Calculated properties

Sr$_{2}$ScPd$_{4}$Ge$_{3}$ [#115]; r2SCAN; width of hyperbolic range 0.00 eV; mean interband ε2 from 800 to 2500 nm 34
Y$_{2}$Rh$_{5}$Zn$_{2}$In [#127]; r2SCAN; width of hyperbolic range 0.00 eV; mean interband ε2 from 800 to 2500 nm 33